{"compound": "IrZnB", "space_group": "P21/m", "method": "r2SCAN", "interband ε2 (3 eV)": 11, "interband ε2 (5 eV)": 12}
{"compound": "orthorhombic VNiP2", "space_group": "Pnma, #62", "method": "r2SCAN", "interband ε2 (3 eV)": 16, "interband ε2 (5 eV)": 15}
{"compound": "rhombohedral LaRhP2", "space_group": "R-3m, #166", "method": "r2SCAN", "interband ε2 (0.5 eV)": 26, "interband ε2 (0.75 eV)": 29, "interband ε2 (1 eV)": 27, "interband ε2 (1.25 eV)": 25, "interband ε2 (1.5 eV)": 24, "interband ε2 (2 eV)": 19}
{"compound": "orthorhombic TiRuIrPt", "space_group": "Pmmm, #47", "method": "r2SCAN", "interband ε2 (3 eV)": 34, "interband ε2 (5 eV)": 7.9}
{"compound": "orthorhombic Sc2ZrCo", "space_group": "Cmcm, #63", "method": "r2SCAN", "interband ε2 (3 eV)": 14, "interband ε2 (5 eV)": 6.8}
{"compound": "tetragonal Sc2Rh5B2Sb", "space_group": "P4/mbm, #127", "method": "r2SCAN", "interband ε2 (3 eV)": 16, "interband ε2 (5 eV)": 12}
{"compound": "Ca3LaGa4", "space_group": "P4/mmm", "method": "r2SCAN", "interband ε2 (0.5 eV)": 33, "interband ε2 (0.75 eV)": 27, "interband ε2 (1 eV)": 19, "interband ε2 (1.25 eV)": 19, "interband ε2 (1.5 eV)": 21, "interband ε2 (2 eV)": 19}
{"compound": "monoclinic Ba6Pt2P", "space_group": "C2/m, #12", "method": "r²SCAN+rVV10", "interband ε2 (0.5 eV)": 28, "interband ε2 (0.75 eV)": 24, "interband ε2 (1 eV)": 17, "interband ε2 (1.25 eV)": 13, "interband ε2 (1.5 eV)": 7.7, "interband ε2 (2 eV)": 5.9}
{"compound": "rhombohedral LiSnS2", "space_group": "R-3m, #166", "method": "r2SCAN", "interband ε2 (0.5 eV)": 0.00, "interband ε2 (0.75 eV)": 0.00, "interband ε2 (1 eV)": 0.00, "interband ε2 (1.25 eV)": 0.00, "interband ε2 (1.5 eV)": 0.00, "interband ε2 (2 eV)": 0.12}
{"compound": "monoclinic Ca2Pt2Si", "space_group": "C2/c, #15", "method": "r2SCAN", "interband ε2 (0.5 eV)": 32, "interband ε2 (0.75 eV)": 25, "interband ε2 (1 eV)": 17, "interband ε2 (1.25 eV)": 15, "interband ε2 (1.5 eV)": 13, "interband ε2 (2 eV)": 13}
{"compound": "orthorhombic Sr3Pd2Ag9", "space_group": "Immm, #71", "method": "r2SCAN", "interband ε2 (0.5 eV)": 47, "interband ε2 (0.75 eV)": 37, "interband ε2 (1 eV)": 33, "interband ε2 (1.25 eV)": 20, "interband ε2 (1.5 eV)": 12, "interband ε2 (2 eV)": 7.2}
{"compound": "tetragonal YNiCuSn2", "space_group": "I-4m2, #119", "method": "r2SCAN", "interband ε2 (3 eV)": 13, "interband ε2 (5 eV)": 9.6}
{"compound": "tetragonal Y2Ir3GaSi4", "space_group": "P-4m2, #115", "method": "r2SCAN", "interband ε2 (0.5 eV)": 74, "interband ε2 (0.75 eV)": 41, "interband ε2 (1 eV)": 28, "interband ε2 (1.25 eV)": 22, "interband ε2 (1.5 eV)": 20, "interband ε2 (2 eV)": 14}
{"compound": "U2Co2Sn", "space_group": "P4/mbm", "method": "r2SCAN", "interband ε2 (3 eV)": 16, "interband ε2 (5 eV)": 11}
{"compound": "Hf4Pd15Au", "space_group": "P4/mmm", "method": "r2SCAN", "interband ε2 (3 eV)": 21, "interband ε2 (5 eV)": 8.0}
{"compound": "tetragonal ZrCu2Ga2", "space_group": "I4/mmm, #139", "method": "r2SCAN", "interband ε2 (0.5 eV)": 54, "interband ε2 (0.75 eV)": 31, "interband ε2 (1 eV)": 24, "interband ε2 (1.25 eV)": 16, "interband ε2 (1.5 eV)": 14, "interband ε2 (2 eV)": 14}